Calculated properties

Task: estimate the r2SCAN result for Ba2CuRhO6 (C2/m).
Answer: nearest neighbours (Rh–O) 1.94 Å, nearest neighbours (Cu–O) 1.98 Å and nearest neighbours (Ba–O) 2.73 Å

Q: What does r2SCAN give for Cu6GeNbS8 (P6_3mc) (at T = 600 K)?
A: The median free path (heat carriers) is 47 nm, the median speed (heat carriers) is 2.2 km/s and the median lifetime (heat carriers) is 23 ps.

Task: estimate the HSE06 result for Ni5AlSb (P4/mmm).
Answer: calculated band gap 0.00 eV

Q: What does r2SCAN give for Nb2NiGa3 (P63/mmc)?
A: The mean interband ε2 from 800 to 2500 nm is 41.

Q: What does r²SCAN+rVV10 give for Y3Ag4InS8 (R-3m)?
A: The bulk over shear modulus is 4.67, the longitudinal sound speed is 4.25 km/s, the transverse sound speed is 1.74 km/s, the mean sound speed is 1.97 km/s, the Debye temperature is 213 K and the minimum lattice thermal conductivity is 0.57 W/(m K).

Task: estimate the r2SCAN result for Zr3Mn2In3 (P-62m).
Answer: electrons per atom (filled shells, In 5p) 2.3 and band centre from the Fermi level (filled shells, In 5p) -2.68 eV

Q: What does r²SCAN+U ΔSCF, scaled to measurement give for LaB2O4Cl (P-1)?
A: The estimated energy of Ce³⁺'s lowest 4f-5d absorption is 4.44 eV.

Task: estimate the r2SCAN result for ordered Ga0.5Al1.5O3 (P-1) (at T = 300 K).
Answer: lattice thermal conductivity 22 W/(m K), isotopically pure lattice thermal conductivity 22 W/(m K), lattice thermal conductivity in 100 nm grains 11 W/(m K), lattice thermal diffusivity 7.8 mm²/s, isochoric heat capacity 2.84 MJ/(m³ K) and heat capacity weighted anharmonic linewidth percent of frequency 0.82

Task: estimate the r²SCAN+rVV10 result for Ba6SbP2Cl3 (C2/m).
Answer: volume 36.3 Å³/atom

Q: What does r2SCAN give for the (111) surface of NbH (Cccm) (ending in H over 2 Nb)?
A: The tensile surface stress averaged over directions is 2.5 N/m.

Q: What does r2SCAN give for a (001)-oriented surface of Sr4LaO(BO3)3 (Cm)?
A: The surface energy is 0.91 J/m2.

Task: estimate the r2SCAN result for Sc2AuGa (P4/mmm).
Answer: states at the Fermi level per eV per atom of its element (Sc 3d) 0.85, states at the Fermi level per eV per atom of its element (Au 5d) 0.18, states at the Fermi level per eV per atom of its element (Ga 4s) 0.032 and states at the Fermi level per eV per atom of its element (Ga 4p) 0.46